{"compound": "ZrPdGe", "space_group": "Pnma", "method": "AM05", "cell volume (Z = 4) [Å³]": 201.3}
{"compound": "Y3Cu2Au", "space_group": "P4/mmm", "method": "WC", "unit cell volume (Z = 1) [Å³]": 124.0, "volume per atom [Å³]": 20.66}